cubic TaKF6 [Fm-3m], in the RbTaF6 lattice by PBEsol -> lowest zone-centre optic mode frequency (negative when imaginary) 36.64 cm^-1, orientationally averaged electronic relative permittivity εr,∞ 1.668, directionally averaged long-wavelength refractive index 1.292, birefringence Δn (ne − no) 0.000
NiPo2 [P-3m1] by r²SCAN+rVV10 -> Bader partial charge averaged over Ni sites -0.06 e, Bader partial charge averaged over Po sites 0.03 e
trigonal Ge2As2Te5 [P-3m1], electrons as charge carriers by r²SCAN+SOC (remark: The undoped crystal's own electrons and holes change the coefficient by 10 μV/K or more up to 10¹⁸ per cm³ at 300 K, up to 10¹⁹ at 600 K and up to 10²⁰ at 900 K, and the second set's often at heavier doping and lower temperature too. Those values, of which some even have their sign reversed, hang on the gap, and on giving electrons and holes the same relaxation time. r2SCAN usually makes a gap too narrow. HSE06 gives these bands a gap of 0.37 eV) -> thermopower at 900 K for a doping level of 1e+18 cm⁻³ -5 μV/K, thermopower at 900 K for a doping level of 1e+19 cm⁻³ -32 μV/K, thermopower at 900 K for a doping level of 1e+20 cm⁻³ -186 μV/K, thermopower at 900 K for a doping level of 1e+21 cm⁻³ -135 μV/K
ZnRuTeO6 [P42nm] by r2SCAN -> E above hull 0.0 meV per atom, cohesive energy per atom 4.25 eV atom⁻¹, D_calc 6.59 g/cm^3, formation energy per atom including spin-orbit coupling -1.230 eV atom⁻¹
monoclinic RuNa2O3(111) surface [C2/c], top layer O, then O and Na3Ru, from the bulk band edges by r2SCAN -> CBM depth below vacuum 2.88 eV
monoclinic PuCuSrS4 [P2_1/m] by r2SCAN -> magnetic moment per atom 0.60 μ_B/atom
NH4In8(PH4)I10 [P-4] by r²SCAN+rVV10 -> formation energy from the elements -0.39 eV atom⁻¹
TaWSi2C4 [P3m1] by r2SCAN -> density of states N(E) averaged over approximately EF ± 0.2 eV 0.284 states/eV per atom
P4/nmm LiOH(001) on P4mm BaTiO3(100) by r²SCAN+rVV10 -> work of separation 0.689 J/m^2, shortest nearest-neighbour distance across the interface 1.66 Å, dipole potential step across the interface -2.08 eV
orthorhombic Al2Cr [Pnma] by r2SCAN -> avg. spin mag. moment per Cr (own + induced) 2.95 μ_B
ilmenite-type NaNbO3 [R-3] by r2SCAN -> formation energy from the elements -2.74 eV atom⁻¹; vs measured: NaNbO3 (orthorhombic, Pbcm): formation enthalpy -1287 kJ/mol (298 K)
AlAs0.0625P0.9375/AlAs on GaAs(001) by HSE06+SOC -> barrier height for electrons going from AlAs0.0625P0.9375 to AlAs 0.417 eV, barrier height for holes going from AlAs0.0625P0.9375 to AlAs -0.316 eV, calculated band gap Eg of AlAs0.0625P0.9375 1.871 eV, calculated band gap Eg of AlAs 1.971 eV
Fe3Co4Ge [P4/mmm] by PBEsol+SOC -> density of states N(E) averaged over approximately EF ± 0.2 eV 0.786 states/eV per atom, largest on-site spin moment 2.763 μ_B, highest atom-resolved orbital moment mL in absolute value 0.070 μ_B
cubic Al2Ti6O [Fm-3m] by r2SCAN -> formation energy from the elements -0.92 eV atom⁻¹
ordered Hf0.5Zr0.5O2 [Pc], complex of an aluminum dopant on a zirconium site and a magnesium dopant on a hafnium site (AlZr–MgHf), ordered alloy phase by HSE06 (remark: Al_Zr–Mg_Hf can rearrange into a lower defect) -> total magnetization for charge state q = -3 0 μ_B
triclinic MoPrO4Br [P-1] by r2SCAN -> shear modulus μ 19.8 GPa, Young's modulus of elasticity 52.7 GPa, Poisson's ratio 0.33, D_calc 4.66 g/cm^3, bulk modulus under hydrostatic loading 46.7 GPa, universal anisotropy factor AU 4.1
tetragonal ZnCu3Zr8 [P4/mmm] by r2SCAN -> width of the hyperbolic frequency range 0.00 eV, average interband contribution to Im(ε) in the 800–2500 nm range 41
monoclinic PdLa2S3 [C2/c] by r²SCAN+SOC -> 900 K thermoelectric power (TEP) without doping -343 μV/K
orthorhombic AlTa [Cmcm] by r2SCAN -> formation energy from the elements -0.25 eV atom⁻¹; vs measured: AlTa (phase not stated): formation enthalpy -19.2 kcal/mol (298 K)
Zn2BiSbO6 [R-3] by RPA@r²SCAN -> formation energy from the elements -1.55 eV atom⁻¹
trigonal ordered Ga0.5Al0.5N [P3m1] by HSE06 with spin-orbit coupling where it matters, at 300 K -> n-type DOS effective mass md* at the HSE06 level 0.26 m₀
SrIr2 [Fd-3m] by r2SCAN -> phonon contribution to the Helmholtz free energy (T = 50 K) 20 meV per atom, phonon contribution to the Helmholtz free energy (T = 100 K) 13 meV per atom, phonon contribution to the Helmholtz free energy (T = 200 K) -14 meV per atom, phonon contribution to the Helmholtz free energy (T = 298 K) -53 meV per atom, phonon contribution to the Helmholtz free energy (T = 600 K) -216 meV per atom, phonon contribution to the Helmholtz free energy (T = 1000 K) -493 meV per atom
monoclinic Zn2Au8Sb [C2/m] by r2SCAN -> optical absorption per unit volume of a small spherical particle in water between 400 and 700 nm 16 μm²/μm³, optical absorption per unit volume of a small spherical particle in water between 700 and 1350 nm 2.8 μm²/μm³
orthorhombic SnO [Pmn2_1], +5.4% [001]/[010] shear strain by r²SCAN+D3(BJ) (remark: doubtful: the differences between the cells may be largely numerical noise or rounding) -> electron effective mass m* 0.35 m₀